rhombohedral CaSeSrTe (space group R3m, No. 160), Dy on the Ca site (Dy_Ca), under the most favorable growth conditions for the defect by r2SCAN+rVV10 with HSE06 band edges => defect formation energy at mid-gap -0.65 eV
zircon-type HfO4Si, complex formed by Al on the Si site and Ti on the Hf site (Al_Si–Ti_Hf) by r2SCAN => E_b for Al_Si^0 + Ti_Hf^0 ⇌ (Al_Si–Ti_Hf)^0 (positive means attraction) 0.16 eV, E_b for Al_Si^- + Ti_Hf^0 ⇌ (Al_Si–Ti_Hf)^- (positive means attraction) 0.17 eV, E_b for Al_Si^- + Ti_Hf^- ⇌ (Al_Si–Ti_Hf)^2- (positive means attraction) -0.35 eV, E_b for Al_Si^- + Ti_Hf^2- ⇌ (Al_Si–Ti_Hf)^3- (positive means attraction) -0.71 eV
MgO, complex formed by a Mg monovacancy and an O monovacancy (V_Mg–V_O) by PBE0 => E_b for V_Mg^- + V_O^2+ ⇌ (V_Mg–V_O)^+ (positive means attraction) 2.01 eV, E_b for V_Mg^2- + V_O^2+ ⇌ (V_Mg–V_O)^0 (positive means attraction) 2.61 eV, E_b for V_Mg^2- + V_O^+ ⇌ (V_Mg–V_O)^- (positive means attraction) 1.36 eV, E_b for V_Mg^2- + V_O^0 ⇌ (V_Mg–V_O)^2- (positive means attraction) 0.12 eV
La3PtAg2In3 (space group P-62m) by r2SCAN => bulk modulus B_0 70 GPa
rhombohedral F6GeW (space group R-3, No. 148) by r2SCAN => average DOS within approximately ±0.2 eV of the Fermi level 1.760 states/eV per atom
I-42d CuInTe2(110) on R3m GeTe(11-20) by r2SCAN+rVV10 with HSE06 band edges => VBO (CuInTe2 − GeTe) -0.327 eV, CBO (CuInTe2 − GeTe) -0.202 eV
Ba2La2HfTi3O10N2 (space group P1), (1-11) surface by r2SCAN => specific surface energy 1.30 J/m2
ScRhIrZn (space group F-43m) by r2SCAN => heat of formation -0.74 eV atom⁻¹
monoclinic Ce2K3LaS6 (space group C2/m, No. 12) by r2SCAN+rVV10 shifted to the HSE06 gap => refractive index at 589 nm normal to the ab plane 1.98, refractive index at 589 nm for light polarized along b 2.10, refractive index at 589 nm for light polarized along a 2.10
tetragonal BeHg3Se4 (001) surface (space group I-42m, No. 121) by r2SCAN+rVV10 => specific surface energy 0.34 J/m2
tetragonal GeLa2MoO8 (space group I-4, No. 82) by r2SCAN => static k value 16.4
tetragonal CaLa2Te2 (space group P4/mbm, No. 127) by r2SCAN+rVV10 => Ca 3d projected DOS at the Fermi level (states/eV per Ca atom) 0.84, La 5d projected DOS at the Fermi level (states/eV per La atom) 1.17, La 4f projected DOS at the Fermi level (states/eV per La atom) 0.17, Te 5s projected DOS at the Fermi level (states/eV per Te atom) 0.016, Te 5p projected DOS at the Fermi level (states/eV per Te atom) 0.071